DFT results

MACE-MPA-0 (machine-learned potential) predicts that orthorhombic CdZr3S (Cmcm) has a cell volume V (Z = 4) of 422.2 Å³.
DFT-r2SCAN gives monoclinic CmSiS3 (P21/c) a cell volume V of 441.8 Å³, a number of atoms in the cell of 20 and a volume per atom of 22.09 Å³.
DFT-r2SCAN predicts that RhCo3 (P-6m2) has a cell volume V (Z = 1) of 46.72 Å³ and a volume per atom of 11.68 Å³.
DFT-r2SCAN gives CdHgSSe (I-4m2) a cell volume V of 880.0 Å³ and a number of formula units Z of 8.
DFT-r2SCAN gives In2Al2PSb3 (P-4m2) a cell volume V (8 atoms) of 238.8 Å³.
DFT-PBEsol gives B-V2O5 (C2/c) a cell volume V (Z = 4) of 283.5 Å³ and a volume per atom of 10.13 Å³.
DFT (LDA) predicts that rhombohedral RbRhO2 (R-3m) has a cell volume V (hexagonal axes) of 154.0 Å³ and a number of atoms in the cell of 12.
DFT-PBEsol predicts that rhombohedral In7P6As (R3m) has a cell volume V (hexagonal axes, 42 atoms) of 1080 Å³ and a volume per atom of 25.72 Å³.
PET-OMat-S+D3(BJ) (machine-learned potential) gives tetragonal Hf4CP4 (I4/mmm) a cell volume V (Z = 2) of 415.9 Å³.
DFT-PBEsol predicts that Cd3ZnTe4 (P-43m) has a cell volume V (8 atoms) of 260.0 Å³.
rSCAN predicts that NaCl-type aluminium arsenide has a cell volume V of 145.6 Å³ and a number of atoms in the cell of 8.
DFT-r2SCAN predicts that rock salt columbium carbide has a cell volume V (8 atoms) of 90.00 Å³.
r2SCAN+rVV10 gives rhombohedral Y4Zn3Sn (R-3m) a cell volume V (hexagonal axes, Z = 3) of 560.3 Å³.
PET-MAD-S 1.6 (machine-learned potential) predicts that trigonal ordered Ge0.2Si0.8C (P3m1) has a cell volume V of 106.7 Å³ and a number of atoms in the cell of 10.
r2SCAN+rVV10 gives rhombohedral ScInSe2 (R3m) a cell volume V (hexagonal axes) of 300.7 Å³, a number of atoms in the cell of 12 and a volume per atom of 25.06 Å³.
DFT-r2SCAN gives tetragonal TaNb4Si3 (I4/mcm) a cell volume V (32 atoms) of 511.4 Å³.
MACE-MPA-0+D3(BJ) (machine-learned potential) gives tetragonal Ba2ZrTiO6 (P4/mmm) a cell volume V of 140.5 Å³ and a number of atoms in the cell of 10.
DFT-r2SCAN gives tetragonal MnAu4Zn2 (I4/mmm) a cell volume V (14 atoms) of 243.2 Å³.
DFT-HSE06 predicts that orthorhombic SrLi2Ni (Cmcm) has a cell volume V (16 atoms) of 361.9 Å³.
SevenNet-0 (machine-learned potential) gives cubic Sr3PbO4 (Pm-3m) a cell volume V of 142.8 Å³, a number of atoms in the cell of 8 and a volume per atom of 17.84 Å³.
r2SCAN+D3(BJ) predicts that monoclinic Bi2In2Sb2S9 (C2/m) has a cell volume V of 729.9 Å³ and a number of formula units Z of 2.
vdW-DF3-opt2 predicts that tetragonal KCuC2 (P4/mmm) has a cell volume V of 86.11 Å³ and a number of atoms in the cell of 4.
optB88-vdW gives rhombohedral WSTe (R3m) a cell volume V (hexagonal axes, Z = 3) of 199.5 Å³ and a volume per atom of 22.16 Å³.
DFT-r2SCAN predicts that rhombohedral Ga7AsN6 (R3) has a cell volume V (hexagonal axes) of 530.0 Å³, a number of atoms in the cell of 42 and a volume per atom of 12.62 Å³.
r2SCAN+rVV10 gives monoclinic GaAlF6 (C2/m) a cell volume V of 603.4 Å³ and a number of formula units Z of 6.
DFT-r2SCAN predicts that rhombohedral LuZrN2 (R-3m) has a cell volume V (hexagonal axes, Z = 3) of 150.5 Å³.
PET-MAD-S 1.6 (machine-learned potential) predicts that Al4C2Ge (R3m) has a cell volume V (hexagonal axes) of 293.6 Å³ and a number of atoms in the cell of 21.
r2SCAN+rVV10 gives orthorhombic Sc2SiSe5 (Imm2) a cell volume V of 384.6 Å³ and a number of formula units Z of 2.
SCAN gives CdSc2S4 thiospinel a cell volume V of 1246 Å³, a number of atoms in the cell of 56 and a volume per atom of 22.26 Å³.
DFT-PBEsol predicts that CsCo2As2 (I4/mmm) has a cell volume V of 207.7 Å³ and a number of atoms in the cell of 10.
DFT-PBEsol gives Ga2Al4As3Sb3 (Cm) a cell volume V of 619.5 Å³ and a number of atoms in the cell of 24.
r2SCAN+U predicts that monoclinic Li2Cr(PO4)2 (Cc) has a cell volume V (Z = 4) of 623.5 Å³.